First-principles data

* 21R-SiC: PET-MAD-S 1.6 (machine-learned potential) volume of the unit cell (hexagonal axes) 434.7 Å³, number of formula units Z 21
* MgZnGa4O8 in F-43m, #216: PBEsol unit cell volume 583.0 Å³, number of atoms in the cell 56
* NaBi2VO6 in P21: r²SCAN cell volume 298.6 Å³, number of formula units Z 2
* NaYSi2O6 in P4/mmm, #123: PBEsol unit-cell volume (10 atoms) 90.42 Å³